PET-MAD-S 1.6 (machine-learned potential) gives Y2CuAs2 (P6_3/mmc, no. 194) a unit cell volume (10 atoms) of 211.1 Å³.